First-principles data

Q: What does r²SCAN give for ZrTaAlC (P-3m1)?
A: The states at the Fermi level per eV per atom of its element (Zr 4d) is 0.38, the states at the Fermi level per eV per atom of its element (Ta 5d) is 0.69, the states at the Fermi level per eV per atom of its element (Al 3p) is 0.11 and the states at the Fermi level per eV per atom of its element (C 2p) is 0.035.